First-principles data

At the DFT (r2SCAN) level, Au3IrLa2Ge4 in P4mm shows a unscreened plasma energy of free electrons of 4.37 eV, a least unscreened plasma energy over polarisations of 3.41 eV, a lowest plasmon of 13.43 eV, a sunlight absorbed by an opaque piece of 45 %, a daylight through a 10 nm film of 29 % and a width of hyperbolic range of 0.00 eV.